Within r²SCAN+D4, LiN3 in C2/m is found to have a volume of the conventional unit cell (Z = 2) of 84.24 Å³.
orthorhombic Hf₂Nb₃CN₄ in Immm was studied in PBE, where its conventional cell volume (20 atoms) equals 226.0 Å³.
orthorhombic W₂IrCuAl₂ in F222 was studied in HSE06, where its unit-cell volume equals 356.9 Å³ and its number of atoms in the cell equals 24.
Within LDA, CdMgTe2 in P3m1 is found to have a unit cell volume of 133.0 Å³ and a number of formula units Z of 1.
Within revPBE, CuMnO2 in C2/m is found to have a unit cell volume of 98.00 Å³ and a number of atoms in the cell of 8.
Within PBEsol, rhombohedral HfV₂NiSi₂ in R3̄m is found to have a volume of the unit cell (hexagonal axes) of 289.7 Å³, a number of formula units Z of 3 and a volume per atom of 16.10 Å³.
Within EAM (force field), TaCo2Al in P4/mmm (remark: doubtful: it relaxed to a cell whose proportions differ from the given one's by over 8%) is found to have a volume of the conventional unit cell of 56.22 Å³ and a number of formula units Z of 1.
Within r²SCAN, triclinic Zn₅Ga₁₆Sn₃SbAs₂₃ in P1 is found to have a volume of the unit cell (Z = 1) of 1133 Å³.
Within r²SCAN, Ba2NiAuAs2 in P-6m2 is found to have a volume of the conventional unit cell (6 atoms) of 155.9 Å³ and a volume per atom of 25.98 Å³.
monoclinic In₂GaAlSb₃As in Cm was studied in PBE, where its cell volume V equals 504.4 Å³ and its number of formula units Z equals 2.
rhombohedral ordered Ba₀.₅Sr₀.₅S in R3̄m was studied in r²SCAN+rVV10, where its conventional cell volume (hexagonal axes, 12 atoms) equals 358.2 Å³ and its volume per atom equals 29.85 Å³.
Within SevenNet-l3i5 (machine-learned potential), wurtzite AlSb in P63mc is found to have a unit cell volume of 121.1 Å³ and a number of formula units Z of 2.
Within r²SCAN, orthorhombic Ba₂CuPdO₄ in Pmma is found to have a unit cell volume (16 atoms) of 272.5 Å³.
Within r²SCAN+rVV10, triclinic Cu₂IBr₄ in P1 is found to have a unit cell volume of 405.0 Å³, a number of atoms in the cell of 14 and a volume per atom of 28.93 Å³.
Within PBEsol, monoclinic Sr₂ScRuO₆ in C2/m is found to have a volume of the conventional unit cell of 249.4 Å³ and a number of atoms in the cell of 20.
tetragonal CaMgAu₂Ga in I4̄m2 was studied in r²SCAN, where its unit-cell volume (Z = 2) equals 210.8 Å³.